Calculated properties

Within DFT (r2SCAN), the sodium lithium telluride NaLiTe [P-62m] is found to have a cell volume of 220.6 Å³, a number of formula units Z of 3 and a volume per atom of 24.51 Å³. Ta4NbSi2B [Ima2] was studied in DFT (PBE), where its cell volume (32 atoms) equals 483.2 Å³. BiFeO3 [R3c] was studied in LAK (remark: not the ground state; doubtful), where its cell volume (hexagonal axes) equals 391.8 Å³ and its number of atoms in the cell equals 30. Within DFT (r2SCAN), La5Re2O12 [C2/m] is found to have a cell volume of 576.5 Å³ and a number of formula units Z of 2. Within r2SCAN+U+rVV10, Ni(NO$_{3}$)$_{2}$·2H$_{2}$O [P2$_{1}$/c] is found to have a cell volume of 271.5 Å³ and a number of formula units Z of 2. rock-salt TiC [Fm-3m] was studied in DFT (PBE), where its cell volume (8 atoms) equals 81.51 Å³. LiAuCl2 [R-3m] was studied in DFT (r2SCAN), where its cell volume (hexagonal axes, Z = 3) equals 254.4 Å³ and its volume per atom equals 21.20 Å³. skutterudite RhAs$_{3}$ was studied in BEEF-vdW, where its cell volume equals 641.3 Å³, its number of formula units Z equals 8 and its volume per atom equals 20.04 Å³. BiCuSCl$_{2}$ [Cmcm] was studied in HSE06+D3, where its cell volume equals 417.6 Å³ and its number of formula units Z equals 4. Within hybrid DFT (HSE06), calcite-type GaBO$_{3}$ [R-3c] is found to have a cell volume (hexagonal axes, Z = 6) of 258.1 Å³. SnGeSb$_{2}$Te$_{5}$ [R3m] was studied in r2SCAN+rVV10, where its cell volume (hexagonal axes) equals 858.9 Å³ and its number of formula units Z equals 3. Within hybrid DFT (HSE06), the zirconium molybdenum nitride ZrMoN [P4/nmm] is found to have a cell volume (6 atoms) of 79.52 Å³.